{"formula": "ordered MgIn0.5Ga0.5", "sg": "P4/mmm, #123", "xc": "DFT (r2SCAN)", "volume-specific absorption cross-section σ_abs/V of a small sphere in H₂O (400–700 nm) [μm²/μm³]": 7.3, "volume-specific absorption cross-section σ_abs/V of a small sphere in H₂O (700–1350 nm) [μm²/μm³]": 2.5}